Calculated properties

We ran HISS on Ru2Si in No. 189 and found that its density of states within about 0.2 eV of the Fermi energy is 0.195 states/eV per atom.
We ran r2SCAN on silver indium diphosphate in No. 14 and found that its E_hull is 0.0 meV/atom, its atomisation energy per atom is 4.94 eV per atom and its ρ_calc is 4.62 g/cm^3. Measurements on it find a density of 4.67 g/cm³ (monoclinic, single crystal, calculated from X-ray cell).